DFT results

clinopyroxene SrMnGe2O6 was studied in r2SCAN+U, where its elastic constant C11 equals 173 GPa, its elastic constant C12 equals 78.6 GPa, its elastic constant C13 equals 69.0 GPa, its elastic constant C22 equals 139 GPa, its elastic constant C23 equals 66.3 GPa and its elastic constant C33 equals 190 GPa.
Within r2SCAN, Gd2MoO3(SeO3)3 [P-1] is found to have an elastic constant C11 of 154 GPa, an elastic constant C12 of 53.2 GPa, an elastic constant C13 of 39.2 GPa, an elastic constant C22 of 170 GPa, an elastic constant C23 of 31.6 GPa and an elastic constant C33 of 147 GPa.
Within r2SCAN, MgPt5Ag2 [I4/mmm] is found to have an elastic constant C11 of 237 GPa, an elastic constant C12 of 174 GPa, an elastic constant C13 of 154 GPa, an elastic constant C33 of 231 GPa, an elastic constant C44 of 76.0 GPa and an elastic constant C66 of 86.4 GPa.
ScSnF7 [P21] was studied in r2SCAN, where its elastic constant C11 equals 68.7 GPa, its elastic constant C12 equals 16.0 GPa, its elastic constant C13 equals 20.1 GPa, its elastic constant C22 equals 69.2 GPa, its elastic constant C23 equals 21.2 GPa and its elastic constant C33 equals 115 GPa.
Within r2SCAN+rVV10, Pt2Se3S [P-3m1] is found to have an elastic constant C11 of 184 GPa, an elastic constant C12 of 57.4 GPa, an elastic constant C13 of 28.5 GPa, an elastic constant C33 of 24.3 GPa, an elastic constant C44 of 24.2 GPa and an elastic constant C14 of -15.4 GPa.
Within r2SCAN+rVV10, BaYSe2F [P4/mmm] is found to have an elastic constant C11 of 131 GPa, an elastic constant C12 of 30.5 GPa, an elastic constant C13 of 17.6 GPa, an elastic constant C33 of 162 GPa, an elastic constant C44 of 21.1 GPa and an elastic constant C66 of 31.7 GPa.
Within r2SCAN, YCrO4F [C2/m] is found to have an elastic constant C11 of 124 GPa, an elastic constant C12 of 34.2 GPa, an elastic constant C13 of 58.7 GPa, an elastic constant C22 of 183 GPa, an elastic constant C23 of 34.5 GPa and an elastic constant C33 of 138 GPa.
Within r2SCAN, Sc5VN6 [C2/m] is found to have an elastic constant C44 of 149 GPa, an elastic constant C55 of 141 GPa, an elastic constant C66 of 156 GPa, an elastic constant C15 of 29.3 GPa, an elastic constant C25 of -24.5 GPa and an elastic constant C35 of 13.4 GPa.
Within r2SCAN, MnCo2Ni5 [Fmm2] is found to have an elastic constant C44 of 71.8 GPa, an elastic constant C55 of 55.6 GPa and an elastic constant C66 of 69.0 GPa.
Within r2SCAN, PdAu2Sn2Sb2 [C2/m] is found to have an elastic constant C46 of 13.1 GPa.
Ho(CH3ON)2(HCO2)3 [C2] was studied in r2SCAN, where its elastic constant C44 equals 13.6 GPa, its elastic constant C55 equals 11.9 GPa, its elastic constant C66 equals 24.2 GPa, its elastic constant C15 equals 0.9 GPa, its elastic constant C25 equals -0.7 GPa and its elastic constant C35 equals -2.3 GPa.
Within r2SCAN, Pt3AgZn2 [P4/mmm] is found to have an elastic constant C11 of 302 GPa, an elastic constant C12 of 103 GPa, an elastic constant C13 of 162 GPa, an elastic constant C33 of 211 GPa, an elastic constant C44 of 73.6 GPa and an elastic constant C66 of 45.5 GPa.